Computed values

beta-gallium selenide [P63/mmc, hexagonal]
functional: HSE06+SOC
undoped conductivity over relaxation time (900 K): 8.4e-05 ×10¹⁸ per Ω m s

potassium tetraselenoantimonate [R3c, rhombohedral]
functional: r²SCAN+SOC
undoped conductivity over relaxation time (900 K): 0.00012 ×10¹⁸ per Ω m s

Bi2Ge3Te6 [R-3m]
functional: r²SCAN+SOC
remark: The undoped crystal's own electrons and holes change the coefficient by 10 μV/K or more up to 10¹⁸ per cm³ at 300 K, up to 10²⁰ at 600 K and up to 10²⁰ at 900 K, and the second set's often at heavier doping and lower temperature too. Those values hang on the gap, and on giving electrons and holes the same relaxation time. r2SCAN usually makes a gap too narrow. HSE06 gives these bands a gap of 0.19 eV
undoped conductivity over relaxation time (300 K): 0.28 ×10¹⁸ per Ω m s
undoped conductivity over relaxation time (600 K): 2.1 ×10¹⁸ per Ω m s
undoped conductivity over relaxation time (900 K): 4.7 ×10¹⁸ per Ω m s

BaLa2TiN4 [Cmcm]
functional: r²SCAN+SOC
remark: The undoped crystal's own electrons and holes change the coefficient by 10 μV/K or more up to 10¹⁸ per cm³ at 900 K, and the second set's often at heavier doping and lower temperature too. Those values hang on the gap, and on giving electrons and holes the same relaxation time. r2SCAN usually makes a gap too narrow. HSE06 gives these bands a gap of 1.95 eV
undoped conductivity over relaxation time (a, 900 K): 0.0062 ×10¹⁸ per Ω m s
undoped conductivity over relaxation time (b, 900 K): 0.0039 ×10¹⁸ per Ω m s
undoped conductivity over relaxation time (c, 900 K): 0.0040 ×10¹⁸ per Ω m s

Cu2CdGeTe2S2 [C2]
functional: r²SCAN+SOC
remark: The undoped crystal's own electrons and holes change the coefficient by 10 μV/K or more up to 10¹⁸ per cm³ at 600 K and up to 10¹⁹ at 900 K, and the second set's often at heavier doping and lower temperature too. Those values, of which some even have their sign reversed, hang on the gap, and on giving electrons and holes the same relaxation time. r2SCAN usually makes a gap too narrow. HSE06 gives these bands a gap of 0.97 eV
undoped conductivity over relaxation time (300 K): 0.00083 ×10¹⁸ per Ω m s
undoped conductivity over relaxation time (600 K): 0.084 ×10¹⁸ per Ω m s
undoped conductivity over relaxation time (900 K): 0.53 ×10¹⁸ per Ω m s

B1 titanium carbide
functional: r²SCAN+SOC
remark: The undoped crystal's own electrons and holes change the coefficient by 10 μV/K or more up to 10²¹ per cm³ at 300 K, up to 10²¹ at 600 K and up to 10²¹ at 900 K, and the second set's often at heavier doping and lower temperature too. Those values, of which some even have their sign reversed, hang on the overlap, and on giving electrons and holes the same relaxation time. r2SCAN can close a real gap. HSE06 gives these bands no gap
undoped conductivity over relaxation time (300 K): 300 ×10¹⁸ per Ω m s
undoped conductivity over relaxation time (600 K): 300 ×10¹⁸ per Ω m s
undoped conductivity over relaxation time (900 K): 300 ×10¹⁸ per Ω m s

stannite CdCu2SnTe4
functional: HSE06+SOC
undoped conductivity over relaxation time (a, 300 K): 7e-05 ×10¹⁸ per Ω m s
undoped conductivity over relaxation time (a, 600 K): 0.030 ×10¹⁸ per Ω m s
undoped conductivity over relaxation time (a, 900 K): 0.30 ×10¹⁸ per Ω m s
undoped conductivity over relaxation time (c, 300 K): 7.4e-05 ×10¹⁸ per Ω m s
undoped conductivity over relaxation time (c, 600 K): 0.030 ×10¹⁸ per Ω m s
undoped conductivity over relaxation time (c, 900 K): 0.28 ×10¹⁸ per Ω m s

silver plumbite [C2/c, monoclinic]
functional: r²SCAN+SOC
undoped conductivity over relaxation time (900 K): 0.00078 ×10¹⁸ per Ω m s

beta-platinum dioxide
functional: r²SCAN+SOC
remark: The undoped crystal's own electrons and holes change the coefficient by 10 μV/K or more up to 10¹⁸ per cm³ at 600 K and up to 10²⁰ at 900 K, and the second set's often at heavier doping and lower temperature too. Those values, of which some even have their sign reversed, hang on the gap, and on giving electrons and holes the same relaxation time. r2SCAN usually makes a gap too narrow. HSE06 gives these bands a gap of 2.04 eV
undoped conductivity over relaxation time (a, 600 K): 0.011 ×10¹⁸ per Ω m s
undoped conductivity over relaxation time (a, 900 K): 0.29 ×10¹⁸ per Ω m s
undoped conductivity over relaxation time (b, 600 K): 0.011 ×10¹⁸ per Ω m s
undoped conductivity over relaxation time (b, 900 K): 0.27 ×10¹⁸ per Ω m s
undoped conductivity over relaxation time (c, 600 K): 0.0074 ×10¹⁸ per Ω m s
undoped conductivity over relaxation time (c, 900 K): 0.21 ×10¹⁸ per Ω m s

BaIn [Cmcm, orthorhombic]
functional: HSE06+SOC
undoped conductivity over relaxation time (c, 300 K): 110 ×10¹⁸ per Ω m s
undoped conductivity over relaxation time (c, 600 K): 110 ×10¹⁸ per Ω m s
undoped conductivity over relaxation time (c, 900 K): 110 ×10¹⁸ per Ω m s

AuLaSb2 [P4/nmm, tetragonal]
functional: HSE06+SOC
undoped conductivity over relaxation time (300 K): 390 ×10¹⁸ per Ω m s
undoped conductivity over relaxation time (600 K): 390 ×10¹⁸ per Ω m s
undoped conductivity over relaxation time (900 K): 380 ×10¹⁸ per Ω m s

Cu3NaTe2 [R-3m, rhombohedral]
functional: HSE06+SOC
undoped conductivity over relaxation time (a, 600 K): 0.0013 ×10¹⁸ per Ω m s
undoped conductivity over relaxation time (a, 900 K): 0.031 ×10¹⁸ per Ω m s
undoped conductivity over relaxation time (c, 600 K): 0.0011 ×10¹⁸ per Ω m s
undoped conductivity over relaxation time (c, 900 K): 0.029 ×10¹⁸ per Ω m s

WC-type NbN [P-6m2]
functional: HSE06+SOC
undoped conductivity over relaxation time (300 K): 16 ×10¹⁸ per Ω m s
undoped conductivity over relaxation time (600 K): 19 ×10¹⁸ per Ω m s
undoped conductivity over relaxation time (900 K): 24 ×10¹⁸ per Ω m s

CdUO4 [Cmmm]
functional: r²SCAN+SOC
remark: The holes are so heavy that they may hop rather than move in bands, which the calculation assumes
undoped conductivity over relaxation time (900 K): 9.8e-05 ×10¹⁸ per Ω m s

BCu2InSe4 [I-4, tetragonal]
functional: HSE06+SOC
undoped conductivity over relaxation time (900 K): 0.00022 ×10¹⁸ per Ω m s

Ba2MgP2 [Ibam, orthorhombic]
functional: r²SCAN+SOC
remark: The undoped crystal's own electrons and holes change the coefficient by 10 μV/K or more up to 10¹⁸ per cm³ at 900 K, and the second set's often at heavier doping and lower temperature too. Those values hang on the gap, and on giving electrons and holes the same relaxation time. r2SCAN usually makes a gap too narrow. HSE06 gives these bands a gap of 1.27 eV
undoped conductivity over relaxation time (a, 600 K): 0.00024 ×10¹⁸ per Ω m s
undoped conductivity over relaxation time (a, 900 K): 0.010 ×10¹⁸ per Ω m s
undoped conductivity over relaxation time (b, 600 K): 0.00041 ×10¹⁸ per Ω m s
undoped conductivity over relaxation time (b, 900 K): 0.016 ×10¹⁸ per Ω m s
undoped conductivity over relaxation time (c, 600 K): 0.00082 ×10¹⁸ per Ω m s
undoped conductivity over relaxation time (c, 900 K): 0.032 ×10¹⁸ per Ω m s